Simulation summary

Ga1 Ru1 Sc1 (space group #189) | r2SCAN | field gradient Vzz (Sc): 1.66 ×10²¹ V/m² | field gradient's asymmetry (Sc): 0.10 | quadrupole coupling size (Sc): 8.86 MHz | highest NQR line (Sc): 1.90 MHz | field gradient Vzz (Ga): 6.89 ×10²¹ V/m² | field gradient's asymmetry (Ga): 0.46
Rb2NaScF6 (space group Fm-3m) | r2SCAN | field gradient Vzz (Rb): 0.00 ×10²¹ V/m² | field gradient Vzz (Na): 0.00 ×10²¹ V/m² | field gradient Vzz (Sc): 0.00 ×10²¹ V/m² | field gradient Vzz (F): 2.07 ×10²¹ V/m² | field gradient's asymmetry (F): 0.00
Dy2 O14 S2 Te2 Zn1 (space group #2) | r2SCAN | field gradient Vzz (S): 1.74 ×10²¹ V/m² | field gradient's asymmetry (S): 0.67 | quadrupole coupling size (S): 2.92 MHz | highest NQR line (S): 1.57 MHz
N4 O1 Ti5 (space group #71) | r2SCAN | field gradient Vzz (O): -0.10 ×10²¹ V/m² | field gradient's asymmetry (O): 0.06 | quadrupole coupling size (O): 0.063 MHz | highest NQR line (O): 0.019 MHz